First-principles data

Calculations on Au<sub>4</sub>Cu<sub>2</sub>Ba<sub>3</sub> (#12) with r²SCAN yield an elastic constant (C44) of 21.3 GPa, an elastic constant (C55) of 19.3 GPa, an elastic constant (C66) of 21.9 GPa, an elastic constant (C15) of -7.4 GPa, an elastic constant (C25) of -7.7 GPa and an elastic constant (C35) of -7.1 GPa.